DFT results

HSE06 hybrid DFT predicts that MnSb4Se7 (C2/m) (parallel spin configuration) has a maximum local spin moment of 4.487 μ_B.
r2SCAN meta-GGA gives AuBaGe (P-6m2) a CIE 1976 lightness of 81, a CIELAB red-green coordinate a* of -11, a CIELAB b* of 17 and a CIELAB chroma C* of 20.